Simulation summary

r2SCAN + SOC run on CaBi₂O₅ (Cmcm, #63) (remark: The undoped crystal's own electrons and holes change the coefficient by 10 μV/K or more up to 10²¹ per cm³ at 300 K, up to 10²¹ at 600 K and up to 10²¹ at 900 K, and the second set's often at heavier doping and lower temperature too. Those values, of which some even have their sign reversed, hang on the overlap, and on giving electrons and holes the same relaxation time. r2SCAN can close a real gap. HSE06 gives these bands no gap) finished: undoped conductivity over relaxation time (c, 300 K) = 87 ×10¹⁸ per Ω m s, undoped conductivity over relaxation time (c, 600 K) = 82 ×10¹⁸ per Ω m s, undoped conductivity over relaxation time (c, 900 K) = 77 ×10¹⁸ per Ω m s
HSE06 + SOC run on BaIr₄S₈ (C2/m, #12) finished: undoped conductivity over relaxation time (900 K) = 0.00032 ×10¹⁸ per Ω m s
r2SCAN + SOC run on TaS₃ (P2₁/m, #11) (remark: The undoped crystal's own electrons and holes change the coefficient by 10 μV/K or more up to 10¹⁹ per cm³ at 300 K, up to 10²⁰ at 600 K and up to 10²⁰ at 900 K, and the second set's often at heavier doping and lower temperature too. Those values, of which some even have their sign reversed, hang on the gap, and on giving electrons and holes the same relaxation time. r2SCAN usually makes a gap too narrow. HSE06 gives these bands a gap of 0.49 eV) finished: undoped conductivity over relaxation time (third, 300 K) = 0.10 ×10¹⁸ per Ω m s, undoped conductivity over relaxation time (third, 600 K) = 1.1 ×10¹⁸ per Ω m s, undoped conductivity over relaxation time (third, 900 K) = 2.6 ×10¹⁸ per Ω m s
r2SCAN + SOC run on CaBe2P2 (P-3m1) (remark: The undoped crystal's own electrons and holes change the coefficient by 10 μV/K or more up to 10¹⁸ per cm³ at 900 K, and the second set's often at heavier doping and lower temperature too. Those values hang on the gap, and on giving electrons and holes the same relaxation time. r2SCAN usually makes a gap too narrow. HSE06 gives these bands a gap of 1.36 eV) finished: undoped conductivity over relaxation time (600 K) = 0.00089 ×10¹⁸ per Ω m s, undoped conductivity over relaxation time (900 K) = 0.039 ×10¹⁸ per Ω m s
r2SCAN + SOC run on Cd₄TeSeS₂ (I-42m, #121) (remark: The undoped crystal's own electrons and holes change the coefficient by 10 μV/K or more up to 10¹⁸ per cm³ at 900 K, and the second set's often at heavier doping and lower temperature too. Those values hang on the gap, and on giving electrons and holes the same relaxation time. r2SCAN usually makes a gap too narrow. HSE06 gives these bands a gap of 1.44 eV) finished: undoped conductivity over relaxation time (600 K) = 0.00019 ×10¹⁸ per Ω m s, undoped conductivity over relaxation time (900 K) = 0.010 ×10¹⁸ per Ω m s
HSE06 + SOC run on Rb₃As (P6₃/mmc, #194) finished: undoped conductivity over relaxation time (300 K) = 0.0023 ×10¹⁸ per Ω m s, undoped conductivity over relaxation time (600 K) = 0.27 ×10¹⁸ per Ω m s, undoped conductivity over relaxation time (900 K) = 1.5 ×10¹⁸ per Ω m s
r2SCAN + SOC run on Ca₃Al₂Ge₂ (Immm, #71) (remark: The undoped crystal's own electrons and holes change the coefficient by 10 μV/K or more up to 10²¹ per cm³ at 300 K, up to 10²¹ at 600 K and up to 10²¹ at 900 K, and the second set's often at heavier doping and lower temperature too. Those values, of which some even have their sign reversed, hang on the overlap, and on giving electrons and holes the same relaxation time. r2SCAN can close a real gap. HSE06 gives these bands no gap) finished: undoped conductivity over relaxation time (c, 300 K) = 17 ×10¹⁸ per Ω m s, undoped conductivity over relaxation time (c, 600 K) = 17 ×10¹⁸ per Ω m s, undoped conductivity over relaxation time (c, 900 K) = 17 ×10¹⁸ per Ω m s
r2SCAN + SOC run on Ca₄GeP₄ (P4₂/nmc, #137) (remark: The undoped crystal's own electrons and holes change the coefficient by 10 μV/K or more up to 10¹⁹ per cm³ at 600 K and up to 10²⁰ at 900 K, and the second set's often at heavier doping and lower temperature too. Those values, of which some even have their sign reversed, hang on the gap, and on giving electrons and holes the same relaxation time. r2SCAN usually makes a gap too narrow. HSE06 gives these bands a gap of 0.79 eV) finished: undoped conductivity over relaxation time (300 K) = 0.00067 ×10¹⁸ per Ω m s, undoped conductivity over relaxation time (600 K) = 0.10 ×10¹⁸ per Ω m s, undoped conductivity over relaxation time (900 K) = 0.70 ×10¹⁸ per Ω m s
r2SCAN + SOC run on AgCuTiTe₃ (C2/m, #12) (remark: The undoped crystal's own electrons and holes change the coefficient by 10 μV/K or more up to 10¹⁹ per cm³ at 300 K, up to 10²⁰ at 600 K and up to 10²⁰ at 900 K, and the second set's often at heavier doping and lower temperature too. Those values hang on the gap, and on giving electrons and holes the same relaxation time. r2SCAN usually makes a gap too narrow. HSE06 gives these bands a gap of 0.46 eV) finished: undoped conductivity over relaxation time (best conducting, 300 K) = 0.79 ×10¹⁸ per Ω m s, undoped conductivity over relaxation time (best conducting, 600 K) = 5.0 ×10¹⁸ per Ω m s, undoped conductivity over relaxation time (best conducting, 900 K) = 11 ×10¹⁸ per Ω m s, undoped conductivity over relaxation time (second, 300 K) = 0.47 ×10¹⁸ per Ω m s, undoped conductivity over relaxation time (second, 600 K) = 3.0 ×10¹⁸ per Ω m s, undoped conductivity over relaxation time (second, 900 K) = 5.8 ×10¹⁸ per Ω m s
HSE06 + SOC run on AgAuTeSe₃ (P2₁/m, #11) finished: undoped conductivity over relaxation time (best conducting, 300 K) = 0.0066 ×10¹⁸ per Ω m s, undoped conductivity over relaxation time (best conducting, 600 K) = 0.28 ×10¹⁸ per Ω m s, undoped conductivity over relaxation time (best conducting, 900 K) = 1.3 ×10¹⁸ per Ω m s, undoped conductivity over relaxation time (second, 300 K) = 0.0055 ×10¹⁸ per Ω m s, undoped conductivity over relaxation time (second, 600 K) = 0.23 ×10¹⁸ per Ω m s, undoped conductivity over relaxation time (second, 900 K) = 1.1 ×10¹⁸ per Ω m s
r2SCAN + SOC run on KNiIO6 (P312) (remark: The holes are so heavy that they may hop rather than move in bands, which the calculation assumes) finished: undoped conductivity over relaxation time (a, 900 K) = 0.00032 ×10¹⁸ per Ω m s, undoped conductivity over relaxation time (c, 900 K) = 2.7e-05 ×10¹⁸ per Ω m s
r2SCAN + SOC run on kesterite-type Cu₂MgSnSe₄ (remark: The undoped crystal's own electrons and holes change the coefficient by 10 μV/K or more up to 10¹⁸ per cm³ at 300 K, up to 10¹⁹ at 600 K and up to 10²⁰ at 900 K, and the second set's often at heavier doping and lower temperature too. Those values, of which some even have their sign reversed, hang on the gap, and on giving electrons and holes the same relaxation time. r2SCAN usually makes a gap too narrow. HSE06 gives these bands a gap of 0.93 eV) finished: undoped conductivity over relaxation time (300 K) = 0.014 ×10¹⁸ per Ω m s, undoped conductivity over relaxation time (600 K) = 0.38 ×10¹⁸ per Ω m s, undoped conductivity over relaxation time (900 K) = 1.4 ×10¹⁸ per Ω m s
HSE06 + SOC run on ScSe2 (C2/m) finished: undoped conductivity over relaxation time (900 K) = 0.00011 ×10¹⁸ per Ω m s
HSE06 + SOC run on InGaAs₂ (I-42d, #122) finished: undoped conductivity over relaxation time (a, 600 K) = 0.0012 ×10¹⁸ per Ω m s, undoped conductivity over relaxation time (a, 900 K) = 0.031 ×10¹⁸ per Ω m s, undoped conductivity over relaxation time (c, 600 K) = 0.0012 ×10¹⁸ per Ω m s, undoped conductivity over relaxation time (c, 900 K) = 0.031 ×10¹⁸ per Ω m s
HSE06 + SOC run on Ba2ZnAsN (P21/m) finished: undoped conductivity over relaxation time (900 K) = 0.0056 ×10¹⁸ per Ω m s
r2SCAN + SOC run on SrYAuSe₃ (P2₁/m, #11) (remark: The undoped crystal's own electrons and holes change the coefficient by 10 μV/K or more up to 10¹⁹ per cm³ at 600 K and up to 10¹⁹ at 900 K, and the second set's often at heavier doping and lower temperature too. Those values, of which some even have their sign reversed, hang on the gap, and on giving electrons and holes the same relaxation time. r2SCAN usually makes a gap too narrow. HSE06 gives these bands a gap of 0.91 eV) finished: undoped conductivity over relaxation time (best conducting, 300 K) = 0.0014 ×10¹⁸ per Ω m s, undoped conductivity over relaxation time (best conducting, 600 K) = 0.18 ×10¹⁸ per Ω m s, undoped conductivity over relaxation time (best conducting, 900 K) = 1.1 ×10¹⁸ per Ω m s, undoped conductivity over relaxation time (second, 300 K) = 0.00073 ×10¹⁸ per Ω m s, undoped conductivity over relaxation time (second, 600 K) = 0.11 ×10¹⁸ per Ω m s, undoped conductivity over relaxation time (second, 900 K) = 0.74 ×10¹⁸ per Ω m s
HSE06 + SOC run on ZnTe (P6₄22, #181) finished: undoped conductivity over relaxation time (900 K) = 0.0024 ×10¹⁸ per Ω m s
HSE06 + SOC run on Ag₂HgSnTe₂S₂ (C2, #5) finished: undoped conductivity over relaxation time (third, 300 K) = 8.7e-06 ×10¹⁸ per Ω m s, undoped conductivity over relaxation time (third, 600 K) = 0.0085 ×10¹⁸ per Ω m s, undoped conductivity over relaxation time (third, 900 K) = 0.12 ×10¹⁸ per Ω m s
HSE06 + SOC run on HfZr₂Pt₄Sb₄ (I-42m, #121) finished: undoped conductivity over relaxation time (600 K) = 6.3e-05 ×10¹⁸ per Ω m s, undoped conductivity over relaxation time (900 K) = 0.0053 ×10¹⁸ per Ω m s
HSE06 + SOC run on AgCuS (Cmcm) finished: undoped conductivity over relaxation time (a, 600 K) = 0.00029 ×10¹⁸ per Ω m s, undoped conductivity over relaxation time (a, 900 K) = 0.018 ×10¹⁸ per Ω m s, undoped conductivity over relaxation time (b, 900 K) = 0.011 ×10¹⁸ per Ω m s, undoped conductivity over relaxation time (c, 600 K) = 0.00018 ×10¹⁸ per Ω m s, undoped conductivity over relaxation time (c, 900 K) = 0.0099 ×10¹⁸ per Ω m s
r2SCAN + SOC run on CuScSb₂S₅ (Cmc2₁, #36) (remark: The undoped crystal's own electrons and holes change the coefficient by 10 μV/K or more up to 10¹⁸ per cm³ at 900 K, and the second set's often at heavier doping and lower temperature too. Those values hang on the gap, and on giving electrons and holes the same relaxation time. r2SCAN usually makes a gap too narrow. HSE06 gives these bands a gap of 1.53 eV) finished: undoped conductivity over relaxation time (a, 600 K) = 0.00090 ×10¹⁸ per Ω m s, undoped conductivity over relaxation time (a, 900 K) = 0.038 ×10¹⁸ per Ω m s, undoped conductivity over relaxation time (b, 600 K) = 0.00036 ×10¹⁸ per Ω m s, undoped conductivity over relaxation time (b, 900 K) = 0.015 ×10¹⁸ per Ω m s, undoped conductivity over relaxation time (c, 600 K) = 0.00022 ×10¹⁸ per Ω m s, undoped conductivity over relaxation time (c, 900 K) = 0.0075 ×10¹⁸ per Ω m s
r2SCAN + SOC run on tetragonal TlInTe2 (I4/mcm) (remark: The undoped crystal's own electrons and holes change the coefficient by 10 μV/K or more up to 10¹⁸ per cm³ at 600 K and up to 10¹⁹ at 900 K, and the second set's often at heavier doping and lower temperature too. Those values hang on the gap, and on giving electrons and holes the same relaxation time. r2SCAN usually makes a gap too narrow. HSE06 gives these bands a gap of 0.84 eV) finished: undoped conductivity over relaxation time (a, 300 K) = 7.6e-06 ×10¹⁸ per Ω m s, undoped conductivity over relaxation time (a, 600 K) = 0.011 ×10¹⁸ per Ω m s, undoped conductivity over relaxation time (a, 900 K) = 0.16 ×10¹⁸ per Ω m s, undoped conductivity over relaxation time (c, 300 K) = 7.4e-06 ×10¹⁸ per Ω m s, undoped conductivity over relaxation time (c, 600 K) = 0.010 ×10¹⁸ per Ω m s, undoped conductivity over relaxation time (c, 900 K) = 0.16 ×10¹⁸ per Ω m s
r2SCAN + SOC run on LuPdAs (P-62m, #189) (remark: The undoped crystal's own electrons and holes change the coefficient by 10 μV/K or more up to 10²⁰ per cm³ at 300 K, up to 10²¹ at 600 K and up to 10²¹ at 900 K, and the second set's often at heavier doping and lower temperature too. Those values, of which some even have their sign reversed, hang on the overlap, and on giving electrons and holes the same relaxation time. r2SCAN can close a real gap. HSE06 gives these bands no gap) finished: undoped conductivity over relaxation time (a, 300 K) = 25 ×10¹⁸ per Ω m s, undoped conductivity over relaxation time (a, 600 K) = 27 ×10¹⁸ per Ω m s, undoped conductivity over relaxation time (a, 900 K) = 29 ×10¹⁸ per Ω m s, undoped conductivity over relaxation time (c, 300 K) = 64 ×10¹⁸ per Ω m s, undoped conductivity over relaxation time (c, 600 K) = 72 ×10¹⁸ per Ω m s, undoped conductivity over relaxation time (c, 900 K) = 84 ×10¹⁸ per Ω m s
r2SCAN + SOC run on Sr4(CN2)N2 (Pnma) (remark: The undoped crystal's own electrons and holes change the coefficient by 10 μV/K or more up to 10¹⁸ per cm³ at 900 K, and the second set's often at heavier doping and lower temperature too. Those values hang on the gap, and on giving electrons and holes the same relaxation time. r2SCAN usually makes a gap too narrow; The holes are so heavy that they may hop rather than move in bands, which the calculation assumes) finished: undoped conductivity over relaxation time (a, 900 K) = 0.00088 ×10¹⁸ per Ω m s, undoped conductivity over relaxation time (b, 900 K) = 0.0013 ×10¹⁸ per Ω m s, undoped conductivity over relaxation time (c, 900 K) = 0.00085 ×10¹⁸ per Ω m s